Simulation summary

| formula | symmetry | system | functional | remark | result |
|---|---|---|---|---|---|
| (211)-oriented La$_{3}$Au$_{3}$Sb$_{4}$ surface | I-43d | Au termination above 2 Sb, from the bulk band edges | HSE | - | surface electron affinity χ 4.28 eV |
| (0001)-oriented Mg$_{3}$Ta$_{6}$O$_{11}$ surface | P-3m1 | Mg termination above Mg and 3 O, from the bulk band edges | r²SCAN | - | surface electron affinity χ 3.17 eV |
| Sr2ZrO4 | Pbam | (010) surface, ending in SrO over O, from the bulk band edges | HSE | - | surface electron affinity χ 0.02 eV |
| (010)-oriented La$_{2}$YScO$_{6}$ surface | P2$_{1}$/c | t$_{film}$ = 11.8 Å | r²SCAN | - | surface electron affinity χ 1.77 eV |
| (110)-oriented spinel CdSc$_{2}$Se$_{4}$ surface | - | a half-occupied layer of Sc termination above Se, from the bulk band edges | r2SCAN+rVV10 | - | surface electron affinity χ 4.37 eV |
| barium gallate (BaGa$_{2}$O$_{4}$) | Cmc2$_{1}$ | (010) surface, Ba termination above BaO$_{2}$, from the bulk band edges | HSE | - | surface electron affinity χ 0.61 eV |
| PtOF2 | - | Cl substituting for F (2-fold site) in a sheet, 1 in 16 | HSE | doubtful | electron affinity χ 7.39 eV |
| (10-10)-oriented BaCu$_{2}$GeS$_{4}$ surface | P3$_{1}$21 | S termination above Ge, from the bulk band edges | r²SCAN | - | surface electron affinity χ 3.31 eV |
| Bi4As2Se3 | P-3m1 | (0001) surface, ending in Se over Bi, from the bulk band edges | HSE | - | surface electron affinity χ 5.04 eV |
| (112)-oriented La$_{3}$CrN$_{5}$ surface | I4/mcm | a half-occupied layer of La termination above N, from the bulk band edges | HSE | - | surface electron affinity χ 1.00 eV |
| (11-20)-oriented SrCoSeO$_{6}$ surface | P312 | t$_{film}$ = 7.3 Å | GGA-PBEsol | - | surface electron affinity χ 6.17 eV |
| (100)-oriented BaCu(PO$_{4}$)F surface | P2$_{1}$2$_{1}$2$_{1}$ | O termination above O, from the bulk band edges | HSE | - | surface electron affinity χ 3.83 eV |